Computed values

formula; space group; theory; photon energy at which transitions between bands give an ε2 of 1 for the best-conducting or the mean polarisation [eV]
CuPdAl2O4; R-3m, no. 166; r²SCAN, for the best-conducting or the mean polarisation; 0.62